According to DD-PBE0, Ra₂SeF₂ in I4/mmm has a calculated electronic band gap of 4.41 eV.
According to r2SCAN+rVV10, Ca₂GeBr₆ in P3̄1m has an average on-site harmonic force constant for calcium of 85 N/m, an average on-site harmonic force constant for germanium of 62 N/m and an average on-site harmonic force constant for bromine of 52 N/m.
At the r2SCAN meta-GGA level, a (0001)-oriented surface of CeMg₂Ni₉ in R3̄m (Mg termination above 3 Ni) shows a workfunction of 3.29 eV.
According to r2SCAN meta-GGA, Y₆AmO₁₂ in R3̄ has a mean atomic volume of 14.0 Å3/atom.
At the r2SCAN meta-GGA level, LaY₂Ir₂PtZn₃ in Amm2 (remark: metallic, and in good metals electrons carry most of the heat) shows a B/G ratio of 2.93, a P-wave velocity V_P of 3.95 km s⁻¹, a sound velocity v_T (shear mode) of 1.91 km s⁻¹, a mean acoustic wave velocity of 2.15 km s⁻¹, a θ_Debye of 237 K and a minimum lattice contribution to the thermal conductivity of 0.59 W/mK.
According to r2SCAN meta-GGA, TiRh6Zn5 in Cmmm has a volume-normalised absorption cross-section of a small spherical particle in water over 400–700 nm of 13 μm²/μm³ and a volume-normalised absorption cross-section of a small spherical particle in water over 700–1350 nm of 6.4 μm²/μm³.
According to r2SCAN meta-GGA, Ca₂Ir₂GeSi in P4mm has a d_NN(Ir–Si) of 2.41 Å, a d_NN(Ir–Ge) of 2.52 Å, a d_NN(Ca–Ge) of 3.06 Å and a d_NN(Ca–Ir) of 3.06 Å.
At the EAM (force field) level, CoNiCuAl3 in P3m1 (remark: without LO-TO splitting) shows a highest optical phonon frequency at Γ of 297 cm^-1.
At the r2SCAN meta-GGA level, CaScPdPt in F4̄3m shows an elastic stiffness C11 of 141 GPa, an elastic stiffness C12 of 80.5 GPa and an elastic stiffness C44 of 32.2 GPa.
At the HSE06 hybrid DFT level, ScPS₄ in P2₁/c shows a calculated lowest direct bandgap of 2.77 eV and a calculated fundamental gap including spin–orbit effects of 2.77 eV.
At the r2SCAN + spin-orbit coupling level, holes in Ba(IO3)2 in C2/c shows a Seebeck coefficient S at T = 900 K and doping concentration 1e+18 cm⁻³ of 800 μV/K, a Seebeck coefficient S at T = 900 K and doping concentration 1e+19 cm⁻³ of 602 μV/K, a Seebeck coefficient S at T = 900 K and doping concentration 1e+20 cm⁻³ of 404 μV/K and a Seebeck coefficient S at T = 900 K and doping concentration 1e+21 cm⁻³ of 206 μV/K.
According to r2SCAN meta-GGA, Pr₃Si₂O₈Cl in C2/c has an rms vibrational amplitude of praseodymium along a single axis at T = 298 K of 0.072 Å, an rms vibrational amplitude of silicon along a single axis at T = 298 K of 0.067 Å, an rms vibrational amplitude of oxygen along a single axis at T = 298 K of 0.086 Å and an rms vibrational amplitude of chlorine along a single axis at T = 298 K of 0.167 Å.
At the r2SCAN meta-GGA level, RbAl₂F₇ in P2/m shows an absolute value of the nuclear quadrupole coupling constant of aluminum of 6.25 MHz and a highest NQR transition frequency for Al of 1.86 MHz.
At the r2SCAN meta-GGA level, CsCuS₆ in P1̄ shows a formation enthalpy of -0.41 eV atom⁻¹.
According to r2SCAN meta-GGA, MgAlIO₆ in P3̄1c has a calculated electronic band gap of 3.51 eV.
According to r2SCAN with HSE06 band edges, Ge_In in ZnInGaO₄ in R3m (under the most favorable growth conditions for the defect) has a formation energy at the VBM for charge state +1 of -2.18 eV and a formation energy at the VBM for charge state 0 of 0.80 eV.